Calculated properties

compound  case  method  Seebeck coefficient (1e+18 cm⁻³ doping, 600 K) [μV/K]  Seebeck coefficient (1e+19 cm⁻³ doping, 600 K) [μV/K]  Seebeck coefficient (1e+20 cm⁻³ doping, 600 K) [μV/K]  Seebeck coefficient (1e+21 cm⁻³ doping, 600 K) [μV/K]
proustite Ag3AsS3  electrons  r²SCAN+SOC  -642  -444  -255  -95